First-principles data

With PBEsol, we obtain for ScInO$_3$ (R-3) (remark: without LO-TO splitting) a highest-frequency Γ mode without LO–TO splitting of 616 cm^-1.
Calculations on a neutral C vacancy in Al$_8$C$_3$N$_4$ (R-3m) (6c position, (x, y, z) = (0, 0, 0.19), carbon-rich environment) with r2SCAN yield a formation energy of the unrelaxed defect of 1.04 eV.
Calculations on In$_3$Sn (Pm-3m) with G0W0@r²SCAN yield a τ$_e$ at 2 eV (G₀W₀) of 10.8 fs, a hot-electron inelastic mean free path at 2 eV calculated with G0W0 of 15.9 nm, a hot-electron inelastic mean free path at 5 eV calculated with G0W0 of 3.0 nm, a G0W0 hole lifetime at 2 eV of 11.7 fs and a G0W0 hole inelastic mean free path at 2 eV of 14.6 nm.
With r2SCAN, we obtain for LaCu$_2$Zn$_2$ (I4/mmm) a lightness in the CIE L*a*b* color space of 82, a redness (a*) of 4, a b* (CIELAB color) of 3 and a C*$_{ab}$ of 5.